Simulation summary

Ir4Ti (I4/m)
functional: DFT (r2SCAN)
unit cell volume (10 atoms): 143.6 Å³

vacancy-ordered double perovskite cesium tellurium chloride
functional: DFT-LDA
unit cell volume (36 atoms): 1032 Å³

Sc3N2 (P-3m1)
functional: hybrid DFT (HSE06)
unit cell volume (5 atoms): 70.22 Å³

PtAl (P2/m)
functional: SG4
unit cell volume (Z = 1): 28.59 Å³
volume per atom: 14.30 Å³

HgP2 (Pna21)
functional: DFT (r2SCAN)
unit cell volume (12 atoms): 276.4 Å³

AsCa2PZn (Cmc21)
functional: DFT (r2SCAN)
unit cell volume (Z = 4): 457.6 Å³

Co2O5P (C2/c)
functional: r2SCAN+U
unit cell volume: 345.3 Å³
number of formula units Z: 4
volume per atom: 10.79 Å³

HfMg3Pt6Ti2 (Cmmm)
functional: DFT (PBEsol)
unit cell volume: 375.9 Å³
number of formula units Z: 2

S8Sn3Zr (Cm)
functional: r2SCAN+D3(BJ)
unit cell volume (24 atoms): 551.6 Å³

cubic indium phosphide (F-43m)
functional: DFT (PBEsol)
unit cell volume: 203.2 Å³
number of formula units Z: 4
volume per atom: 25.40 Å³

AgHf2In (P4/mmm)
functional: r2SCAN-L
unit cell volume (Z = 1): 81.62 Å³

BPt3Zn (C2/m)
functional: DFT (r2SCAN)
unit cell volume (20 atoms): 282.8 Å³

AsCaNaO4 (I-4)
functional: DFT (r2SCAN)
unit cell volume (14 atoms): 242.4 Å³

Bi16Ca3Eu (Imm2)
functional: PBE+U
unit cell volume: 1290 Å³
number of formula units Z: 2

hexagonal close-packed calcium
functional: DFT (PBEsol)
unit cell volume (2 atoms): 81.55 Å³
volume per atom: 40.78 Å³

AgCrO4Pd (Imma)
functional: r2SCAN+U
unit cell volume: 332.6 Å³
number of formula units Z: 4
volume per atom: 11.88 Å³